Simulation summary

Cd3In2O8Si [Cm] by DFT (PBE) -> conventional cell volume 384.9 Å³, number of formula units Z 2
NaNbS3 [R3c] by SevenNet-0+D3(BJ) (machine-learned potential) -> unit cell volume (hexagonal axes) 648.8 Å³, number of formula units Z 6